Calculated properties

RbErS2 [R-3m, no. 166], conduction-band electrons by hybrid DFT (HSE06) => S (300 K, doping 1e+18 cm⁻³) -525 μV/K, S (300 K, doping 1e+19 cm⁻³) -328 μV/K, S (300 K, doping 1e+20 cm⁻³) -147 μV/K, S (300 K, doping 1e+21 cm⁻³) -40 μV/K
Zr5CoZn4 [P4/mmm, no. 123] by r2SCAN+SOC => spin magnetisation 0.09 T
Ba2YAg5S6 [C2/m, no. 12] by r2SCAN+SOC => r²SCAN energy gap with spin-orbit interaction 1.62 eV
IrSbS [P2_1/c, no. 14] by r2SCAN shifted to the HSE06 gap => static index of refraction (electronic only) 3.62, ε_inf 13.1, refractive index at a wavelength of 589 nm 4.35, zero-frequency electronic birefringence Δn(0) 0.103, birefringence Δn at 589 nm 0.260, photon energy at which the direct absorption coefficient reaches 1 μm⁻¹ 2.04 eV
BaCuSi [P2_13, no. 198], neutral Cu-on-Si antisite defect, 24-atom cell by r2SCAN+SOC => density of electronic states g(E) within roughly 0.4 eV on either side of the Fermi level 0.448 states/eV per atom
NaRhF4 [P2_1/c, no. 14] by DFT (r2SCAN) => electron mass parallel to the c-axis 1.1 mₑ, effective mass of electrons along the crystallographic b axis 16 mₑ
Rb3RhH6 [Fm-3m, no. 225], (110) face, 9.1 Å film by MS0 => conduction band minimum below the vacuum level 1.52 eV
C12H11ClN4O2 [P-1, no. 2] by r2SCAN+rVV10 shifted to the HSE06 gap => static index of refraction (electronic only) 1.81, ε_inf 3.28, refractive index at a wavelength of 589 nm 1.88, zero-frequency electronic birefringence Δn(0) 0.578, birefringence Δn at 589 nm 0.706, Abbe's number 13
C13H14MnNO3 [C2, no. 5] by r2SCAN+rVV10 => energy above the hull (EAH) 229 meV/atom, cohesive energy Ec 4.90 eV per atom, ρ 1.65 g/cm^3
Fe3In4 [C2/m, no. 12], at 4 GPa by DFT-PBEsol => magnetic moment per atom 0.00 μ_B/atom
LaOs2Si2 [I4/mmm] by DFT (r2SCAN) => elongation of the equilibrium morphology 1, equilibrium crystal shape (ECS) flatness 1.527, largest {hkl} Wulff area fraction 28 %, Wulff-averaged surface energy 1.90 J m⁻², formation energy ΔEf for a 5 nm crystallite -0.487 eV per atom, sphericity of the Wulff shape 0.94
Ca2BiCrO6 [P2_1/m, no. 11] by r2SCAN+U => square root of the per-axis mean-square displacement (MSD) of Ca at 298 K 0.084 Å, square root of the per-axis mean-square displacement (MSD) of Bi at 298 K 0.055 Å, square root of the per-axis mean-square displacement (MSD) of Cr at 298 K 0.061 Å, square root of the per-axis mean-square displacement (MSD) of O at 298 K 0.086 Å
BaOs2O6 [P-31m, no. 162] by BEEF-vdW => lowest ω_opt(Γ) (< 0 if imaginary) 61.25 cm-1
Ca4LaTe5 [I4/mmm] by DFT (r2SCAN) => energy width ΔE of the transparent range above the lowest plasmon resonance 0.34 eV, spectral width of the hyperbolic region 0.36 eV, C* 11, color coordinate L* 50, a* (redness/greenness) 1, b* (yellowness/blueness) -11
amorphous NbAlOx (Nb:Al = 68:32) by r2SCAN with HSE06's shift (remark: a learned potential made the glass) => calculated Tauc band gap 4.310 eV, refractive index (633 nm) 2.001
LaAcNb2O8 [I-4, no. 82] by DFT (r2SCAN) => shortest Nb–O bond length 1.86 Å, shortest La–O bond length 2.53 Å, shortest Ac–O bond length 2.58 Å